Computed values

## indium aluminum tin oxide InAlSnO4 (C2/m)
PET-MAD, harmonic, on a structure that the potential relaxed and DFT didn't results
upper-to-lower edge frequency ratio of the lowest phonon band gap (machine-learning potential, 1 if no gap): 1.02
MLIP zero-point energy E_ZPE: 67.3 meV atom⁻¹
vibrational entropy at 298 K from a machine-learning potential: 139.3 J/(mol K)